Computed values

According to r2SCAN+rVV10, a Ta(111) contact to 1L GeS (remark: the sheet didn't stay whole) has an unrelaxed work of separation W_sep of 5.938 J/m², an interlayer distance of 0.782 Å, a contact work function of 3.917 eV and a vacuum level shift on adding the 2D layer of 0.776 eV.
At the r2SCAN+rVV10 level, a PtTe contact to 1L ZrS3 shows an unrelaxed work of separation W_sep of 0.296 J/m², an interlayer distance of 3.46 Å, a contact work function of 4.77 eV and a vacuum level shift on adding the 2D layer of 0.102 eV.
According to r2SCAN+rVV10, a Cu(100) contact to 1L WS2 has an unrelaxed work of separation W_sep of 0.920 J/m², an interlayer distance of 2.322 Å, a contact work function of 4.670 eV and a vacuum level shift on adding the 2D layer of -0.187 eV.
According to r2SCAN+rVV10, a NiSi2(110) contact to 1L PtSe2 has an unrelaxed work of separation W_sep of 0.507 J/m², an interlayer distance of 2.87 Å, a contact work function of 4.80 eV and a vacuum level shift on adding the 2D layer of 0.0901 eV.
According to r2SCAN+rVV10, a Pt3Sn(111) contact to 1L WSi2N4 has an unrelaxed work of separation W_sep of 0.498 J/m², an interlayer distance of 3.18 Å, a contact work function of 5.23 eV and a vacuum level shift on adding the 2D layer of -1.05 eV.
At the r2SCAN+rVV10 level, monolayer SnSe on ZrC(100) (remark: the sheet didn't stay whole) shows an unrelaxed work of separation W_sep of 0.839 J/m², an interlayer distance of 2.923 Å, a contact work function of 4.055 eV and a vacuum level shift on adding the 2D layer of 0.321 eV.
At the r2SCAN+rVV10 level, a Cu(110) contact to 1L WSSe (Se side down) shows an unrelaxed work of separation W_sep of 0.863 J/m², an interlayer distance of 2.363 Å and a contact work function of 4.451 eV.
At the r2SCAN+rVV10 level, a RhTe2 contact to 1L GeSe shows an unrelaxed work of separation W_sep of 0.405 J/m², an interlayer distance of 3.24 Å, a contact work function of 5.17 eV and a vacuum level shift on adding the 2D layer of -0.268 eV.
According to r2SCAN+rVV10, a Cd(0001) contact to 1L SnSe2 has an unrelaxed work of separation W_sep of 0.661 J/m², an interlayer distance of 2.93 Å, a contact work function of 3.91 eV and a vacuum level shift on adding the 2D layer of 1.13 eV.
According to r2SCAN+rVV10, monolayer Sb2Te3 on Ag(100) has an unrelaxed work of separation W_sep of 0.866 J/m², an interlayer distance of 2.54 Å, a contact work function of 4.32 eV and a vacuum level shift on adding the 2D layer of -0.0947 eV.
At the r2SCAN+rVV10 level, a Ta(110) contact to 1L MoSe2 shows an unrelaxed work of separation W_sep of 1.812 J/m², an interlayer distance of 2.362 Å, a contact work function of 4.887 eV and a vacuum level shift on adding the 2D layer of -0.329 eV.
At the r2SCAN+rVV10 level, monolayer MoSSe (Se side down) on HfN(100) shows an unrelaxed work of separation W_sep of 1.176 J/m², an interlayer distance of 2.928 Å, a contact work function of 2.241 eV and a vacuum level shift on adding the 2D layer of 2.515 eV.
At the r2SCAN+rVV10 level, monolayer HfSe2 on Ru(0001) shows an unrelaxed work of separation W_sep of 1.391 J/m², an interlayer distance of 2.344 Å, a contact work function of 5.068 eV and a vacuum level shift on adding the 2D layer of -0.206 eV.
At the r2SCAN+rVV10 level, a Ti(0001) contact to 1L WSSe (S side down) (remark: the sheet didn't stay whole) shows an unrelaxed work of separation W_sep of 2.308 J/m², an interlayer distance of 2.014 Å, a contact work function of 4.659 eV and a vacuum level shift on adding the 2D layer of -0.646 eV.
At the r2SCAN+rVV10 level, a NiSi2(110) contact to 1L WSe2 shows an unrelaxed work of separation W_sep of 0.363 J/m², an interlayer distance of 3.381 Å, a contact work function of 4.935 eV and a vacuum level shift on adding the 2D layer of -0.232 eV.
According to r2SCAN+rVV10, a VN(100) contact to 1L MoTe2 has an unrelaxed work of separation W_sep of 0.528 J/m², an interlayer distance of 3.225 Å, a contact work function of 3.786 eV and a vacuum level shift on adding the 2D layer of 0.259 eV.